Calculated properties

Ga<sub>2</sub>Si<sub>2</sub>O<sub>7</sub> (C2/m, #12) by r2SCAN => unit-cell volume (Z = 2) 228.6 Å³
In4AlP4As (Cm) by PBE => unit-cell volume 515.3 Å³, number of formula units Z 2
RbYOS (Pmm2) by MACE-MPA-0 (machine-learned potential) => unit-cell volume (4 atoms) 113.7 Å³
YbSiCl (P-3m1) by r2SCAN+rVV10 => unit-cell volume 136.4 Å³, number of atoms in the cell 6, volume per atom 22.73 Å³
MoBeB (P6<sub>3</sub>/mmc, #194) by LDA => unit-cell volume (6 atoms) 53.76 Å³, volume per atom 8.960 Å³
SbAsO4 (C2221) by HSE06 => unit-cell volume 390.7 Å³, number of formula units Z 4
WMo<sub>3</sub>S<sub>5</sub>Se<sub>3</sub> (Pm, #6) by optB88-vdW => unit-cell volume 233.9 Å³, number of formula units Z 1, volume per atom 19.49 Å³
C<sub>12</sub>H<sub>10</sub>O<sub>2</sub>S<sub>2</sub> (P2<sub>1</sub>/c, #14) by r2SCAN+rVV10 => unit-cell volume (Z = 2) 533.5 Å³
TaTiC<sub>2</sub> (P-6m2, #187) by PBE => unit-cell volume 50.76 Å³, number of atoms in the cell 4
YAl (Cmcm) by HSE03 (remark: doubtful: it relaxed to a cell whose proportions differ from the given one's by over 8%) => unit-cell volume (Z = 4) 200.7 Å³, volume per atom 25.09 Å³
Ga4HfGeSi2O14 (Cm) by r2SCAN => unit-cell volume (Z = 2) 504.5 Å³
NaF (P63/mmc) by PBEsol => unit-cell volume (4 atoms) 60.17 Å³
FePt (Amm2) by PBEsol => unit-cell volume (Z = 6) 161.5 Å³
Ti<sub>3</sub>Ga<sub>4</sub> (Immm, #71) by PET-OMat-S (machine-learned potential) => unit-cell volume 225.8 Å³, number of formula units Z 2
Li<sub>2</sub>In<sub>2</sub>GeSe<sub>6</sub> (Cc, #9) by RPBE => unit-cell volume (Z = 4) 1277 Å³, volume per atom 29.02 Å³
In<sub>2</sub>B<sub>2</sub>PAs<sub>3</sub> (Cm, #8) by PET-OMAD-S (machine-learned potential) => unit-cell volume 310.2 Å³, number of atoms in the cell 16
rubidium fluoride (F-43m, #216) by PBE+D3(BJ) => unit-cell volume (Z = 4) 244.1 Å³
NaAu<sub>3</sub>GeTe<sub>4</sub> (P-43m, #215) by SevenNet-0 (machine-learned potential) => unit-cell volume 303.7 Å³, number of formula units Z 1
AgIn<sub>2</sub>NiBiSb (C2, #5) by PBEsol => unit-cell volume 255.9 Å³, number of formula units Z 2
KY(TeO<sub>3</sub>)<sub>2</sub> (Pnma, #62) by LAK => unit-cell volume (40 atoms) 720.0 Å³
SrPb<sub>2</sub>Si<sub>2</sub> (P-3m1, #164) by PW91 => unit-cell volume (Z = 1) 148.4 Å³
RhSn<sub>4</sub> (I4<sub>1</sub>/acd, #142) by PET-MAD-S 1.6 (machine-learned potential) => unit-cell volume (40 atoms) 931.9 Å³, volume per atom 23.30 Å³
RaAuSeF (P4/nmm, #129) by HSE12s => unit-cell volume 188.0 Å³, number of atoms in the cell 8
hcp thallium by SevenNet-l3i5 (machine-learned potential) => unit-cell volume (2 atoms) 62.50 Å³
cubic SrTiO3 (Pm-3m) by r2SCAN => unit-cell volume (Z = 1) 60.02 Å³, volume per atom 12.00 Å³
NbRuP (F-43m) by PBEsol => unit-cell volume 193.7 Å³, number of formula units Z 4, volume per atom 16.14 Å³
CuAl<sub>3</sub>P<sub>2</sub>Se<sub>2</sub> (P-4m2, #115) by r2SCAN => unit-cell volume (Z = 1) 168.0 Å³
Y<sub>2</sub>CAt<sub>2</sub> (P-3m1, #164) by rev-vdW-DF2 => unit-cell volume 140.2 Å³, number of formula units Z 1, volume per atom 28.04 Å³
C<sub>6</sub>H<sub>14</sub>P<sub>4</sub>O<sub>4</sub>Te<sub>2</sub> (P-1, #2) by rVV10 => unit-cell volume 409.6 Å³, number of atoms in the cell 30, volume per atom 13.65 Å³
NaInCu<sub>2</sub>O<sub>4</sub> (Amm2, #38) by PBEsol => unit-cell volume (Z = 2) 186.7 Å³
Sn<sub>3</sub>P<sub>4</sub> (R-3m, #166) by r2SCAN+D3(BJ)-ATM => unit-cell volume (hexagonal axes, 21 atoms) 501.7 Å³
diamond cubic Si (Fd-3m) by LDA => unit-cell volume 159.1 Å³, number of atoms in the cell 8, volume per atom 19.88 Å³